| Formula | Space group | Case | Functional | Work of adhesion to Ag(001) (r2SCAN+rVV10) [J m-2] | r2SCAN+rVV10 wetting ratio with Ag(001) | Interfacial energy γ with the silver (001) surface calculated using r2SCAN+rVV10 [J m-2] |
|---|---|---|---|---|---|---|
| Ca2PI | R-3m | partner: Ag(001), face: (1 0 4) | r2SCAN+rVV10 | 0.94 | 0.37 | 0.88 |